Si₀.₄₁₉C₀.₅₈₁:H glass (26 at.% H, 2.373 g/cm3)
functional: r²SCAN+rVV10
remark: a learned potential made the glass; this method failed its lab check; its conductivities tend to be low
Allen-Feldman thermal conductivity (600 K): 1.25 W/(m K)

Al₁₆.₉Si₁₂.₇P₅.₆O₆₄.₈ glass
functional: r²SCAN+rVV10
remark: a learned potential made the glass; this method failed its lab check; its conductivities tend to be low
Allen-Feldman thermal conductivity (100 K): 0.439 W/(m K)
Allen-Feldman thermal conductivity (150 K): 0.622 W/(m K)
Allen-Feldman thermal conductivity (200 K): 0.754 W/(m K)
Allen-Feldman thermal conductivity (250 K): 0.849 W/(m K)
Allen-Feldman thermal conductivity (400 K): 1.02 W/(m K)
Allen-Feldman thermal conductivity (500 K): 1.08 W/(m K)

Si₂₁.₂Ge₈.₂B₄.₈O₆₅.₉ glass
functional: r²SCAN+rVV10
remark: a learned potential made the glass; this method failed its lab check; its conductivities tend to be low
Allen-Feldman thermal conductivity (600 K): 0.829 W/(m K)

IZO glass (In:Zn = 95:5)
functional: r²SCAN+rVV10
remark: a learned potential made the glass; this method failed its lab check; its conductivities tend to be low
Allen-Feldman thermal conductivity (600 K): 0.893 W/(m K)

germanium-tellurium-selenium glass (27 at.% Ge, 23 at.% Te and 50 at.% Se)
functional: r²SCAN+rVV10
remark: a learned potential made the glass; this method failed its lab check; its conductivities tend to be low
Allen-Feldman thermal conductivity (100 K): 0.118 W/(m K)
Allen-Feldman thermal conductivity (150 K): 0.125 W/(m K)
Allen-Feldman thermal conductivity (200 K): 0.128 W/(m K)
Allen-Feldman thermal conductivity (250 K): 0.130 W/(m K)
Allen-Feldman thermal conductivity (400 K): 0.132 W/(m K)
Allen-Feldman thermal conductivity (500 K): 0.132 W/(m K)

Si₃₈.₃O₃₂.₁N₂₉.₆ glass
functional: r²SCAN+rVV10
remark: a learned potential made the glass; this method failed its lab check; its conductivities tend to be low
Allen-Feldman thermal conductivity (600 K): 1.46 W/(m K)

germanium-silicon-tellurium glass (43 at.% Ge, 19 at.% Si and 38 at.% Te)
functional: r²SCAN+rVV10
remark: a learned potential made the glass; this method failed its lab check; its conductivities tend to be low
Allen-Feldman thermal conductivity (100 K): 0.157 W/(m K)
Allen-Feldman thermal conductivity (150 K): 0.167 W/(m K)
Allen-Feldman thermal conductivity (200 K): 0.172 W/(m K)
Allen-Feldman thermal conductivity (250 K): 0.174 W/(m K)
Allen-Feldman thermal conductivity (400 K): 0.177 W/(m K)
Allen-Feldman thermal conductivity (500 K): 0.177 W/(m K)

Si₂₈.₄Ba₅.₂Al₃.₇O₅₂.₆N₁₀ glass
functional: r²SCAN+rVV10
remark: a learned potential made the glass; this method failed its lab check; its conductivities tend to be low
Allen-Feldman thermal conductivity (600 K): 0.967 W/(m K)

SiN₁.₂₂₂ glass (2.714 g/cm3)
functional: r²SCAN+rVV10
remark: a learned potential made the glass; this method failed its lab check; its conductivities tend to be low
Allen-Feldman thermal conductivity (600 K): 1.59 W/(m K)

La₁₉.₆Bi₁₅.₃Hf₄.₃O₆₀.₉ glass
functional: r²SCAN+rVV10
remark: a learned potential made the glass; this method failed its lab check; its conductivities tend to be low
Allen-Feldman thermal conductivity (600 K): 0.680 W/(m K)

Al₉.₇Ta₉Hf₈.₄Si₆.₄O₆₆.₆ glass
functional: r²SCAN+rVV10
remark: a learned potential made the glass; this method failed its lab check; its conductivities tend to be low
Allen-Feldman thermal conductivity (100 K): 0.345 W/(m K)
Allen-Feldman thermal conductivity (150 K): 0.476 W/(m K)
Allen-Feldman thermal conductivity (200 K): 0.574 W/(m K)
Allen-Feldman thermal conductivity (250 K): 0.648 W/(m K)
Allen-Feldman thermal conductivity (400 K): 0.778 W/(m K)
Allen-Feldman thermal conductivity (500 K): 0.822 W/(m K)

amorphous Si14Ge5Se81
functional: r²SCAN+rVV10
remark: a learned potential made the glass; this method failed its lab check; its conductivities tend to be low
Allen-Feldman thermal conductivity (600 K): 0.126 W/(m K)

Si₃₃.₄Ca₄.₁O₄₅.₆N₁₆.₉ glass
functional: r²SCAN+rVV10
remark: a learned potential made the glass; this method failed its lab check; its conductivities tend to be low
Allen-Feldman thermal conductivity (100 K): 0.429 W/(m K)
Allen-Feldman thermal conductivity (150 K): 0.626 W/(m K)
Allen-Feldman thermal conductivity (200 K): 0.768 W/(m K)
Allen-Feldman thermal conductivity (250 K): 0.873 W/(m K)
Allen-Feldman thermal conductivity (400 K): 1.06 W/(m K)
Allen-Feldman thermal conductivity (500 K): 1.13 W/(m K)

amorphous Si68H20N12 at 2.341 g/cm³
functional: r²SCAN+rVV10
remark: a learned potential made the glass; this method failed its lab check; its conductivities tend to be low
Allen-Feldman thermal conductivity (100 K): 0.381 W/(m K)
Allen-Feldman thermal conductivity (150 K): 0.502 W/(m K)
Allen-Feldman thermal conductivity (200 K): 0.575 W/(m K)
Allen-Feldman thermal conductivity (250 K): 0.620 W/(m K)
Allen-Feldman thermal conductivity (400 K): 0.683 W/(m K)
Allen-Feldman thermal conductivity (500 K): 0.701 W/(m K)

Ta₁₇.₃Nb₉.₅Zr₂O₇₁.₁ glass
functional: r²SCAN+rVV10
remark: a learned potential made the glass; this method failed its lab check; its conductivities tend to be low
Allen-Feldman thermal conductivity (100 K): 0.356 W/(m K)
Allen-Feldman thermal conductivity (150 K): 0.479 W/(m K)
Allen-Feldman thermal conductivity (200 K): 0.567 W/(m K)
Allen-Feldman thermal conductivity (250 K): 0.630 W/(m K)
Allen-Feldman thermal conductivity (400 K): 0.740 W/(m K)
Allen-Feldman thermal conductivity (500 K): 0.776 W/(m K)

Ge₂Sb₂Te₅ glass
functional: r²SCAN+rVV10
remark: a learned potential made the glass; this method failed its lab check; its conductivities tend to be low
Allen-Feldman thermal conductivity (100 K): 0.150 W/(m K)
Allen-Feldman thermal conductivity (150 K): 0.156 W/(m K)
Allen-Feldman thermal conductivity (200 K): 0.158 W/(m K)
Allen-Feldman thermal conductivity (250 K): 0.160 W/(m K)
Allen-Feldman thermal conductivity (400 K): 0.161 W/(m K)
Allen-Feldman thermal conductivity (500 K): 0.161 W/(m K)

germanium-selenium-sulfur glass (36 at.% Ge, 14 at.% Se and 50 at.% S)
functional: r²SCAN+rVV10
remark: a learned potential made the glass; this method failed its lab check; its conductivities tend to be low
Allen-Feldman thermal conductivity (600 K): 0.218 W/(m K)

Si₀.₄₁₉N₀.₅₈₁:H glass (26 at.% H, 2.112 g/cm3)
functional: r²SCAN+rVV10
remark: a learned potential made the glass; this method failed its lab check; its conductivities tend to be low
Allen-Feldman thermal conductivity (100 K): 0.328 W/(m K)
Allen-Feldman thermal conductivity (150 K): 0.498 W/(m K)
Allen-Feldman thermal conductivity (200 K): 0.628 W/(m K)
Allen-Feldman thermal conductivity (250 K): 0.726 W/(m K)
Allen-Feldman thermal conductivity (400 K): 0.903 W/(m K)
Allen-Feldman thermal conductivity (500 K): 0.966 W/(m K)

In₂₁.₂Ga₇.₂Zn₆Sn₅.₆O₅₉.₉ glass
functional: r²SCAN+rVV10
remark: a learned potential made the glass; this method failed its lab check; its conductivities tend to be low
Allen-Feldman thermal conductivity (600 K): 0.921 W/(m K)

Ga₂₆.₉Zn₇.₃In₃.₃Sn₃.₃O₅₉.₂ glass
functional: r²SCAN+rVV10
remark: a learned potential made the glass; this method failed its lab check; its conductivities tend to be low
Allen-Feldman thermal conductivity (600 K): 0.940 W/(m K)

Sn₂₄.₄Zn₁₀.₇Si₁.₈O₆₃.₁ glass
functional: r²SCAN+rVV10
remark: a learned potential made the glass; this method failed its lab check; its conductivities tend to be low
Allen-Feldman thermal conductivity (600 K): 0.891 W/(m K)